Computed values

r2SCAN+rVV10 run on In₃AlTi₂Se₁₀ (space group Cm, monoclinic) finished: cell volume V (32 atoms) = 788.5 Å³
r2SCAN run on Sc3OsRuAu (space group I4/mmm) finished: cell volume V = 414.1 Å³, number of formula units Z = 4
r2SCAN run on MgCuGa (space group Amm2, orthorhombic) finished: cell volume V (Z = 8) = 372.0 Å³
r2SCAN run on LaMn₂Ir₃ (space group P6/mmm, hexagonal) finished: cell volume V (Z = 1) = 104.9 Å³
LC-ωPBE run on NaRhS₂ (space group P3̄m1, trigonal) finished: cell volume V (4 atoms) = 69.11 Å³
r2SCAN run on MnIr4Ga3 (space group I4/mmm) finished: cell volume V = 221.6 Å³, number of formula units Z = 2, volume per atom = 13.85 Å³
optB86b-vdW run on ReF4 (space group I4/mmm) finished: cell volume V (Z = 2) = 123.9 Å³
r2SCAN+rVV10 run on Tl₂Ag₂USe₄ (space group C2/m, monoclinic) finished: cell volume V = 466.2 Å³, number of formula units Z = 2, volume per atom = 25.90 Å³
r2SCAN+U run on FeCr₂V₃(PO₄)₆ (space group P1, triclinic) finished: cell volume V = 422.6 Å³, number of formula units Z = 1
HSE06 run on Rb2CdGe (space group Cmcm) finished: cell volume V (16 atoms) = 613.6 Å³
SevenNet-l3i5 (machine-learned potential) run on Ti₄Co₂AgIn₄ (space group P2/m, monoclinic) finished: cell volume V (Z = 1) = 198.1 Å³
PET-OMAD-S (machine-learned potential) run on In2Sc3N5 (space group C2/m) finished: cell volume V = 234.3 Å³, number of atoms in the cell = 20, volume per atom = 11.71 Å³